We ran r2SCAN+U and HSE06 on Cu3CoF8 in P1, No. 1 and found that its optical permittivity ε_opt is 2.34, its ε_0 − ε_∞ is 4.09, its refr. index is 1.53, its linear birefringence is 0.083, its sub-bandgap reflectance is 0.044 and its optical polarizability is 11.5 Å³ per formula unit.